Computed values

r²SCAN predicts that Ge₃S₂Se (Immm, orthorhombic) has a lowest optical phonon frequency at Γ (imaginary shown as negative) of -141.6 1/cm.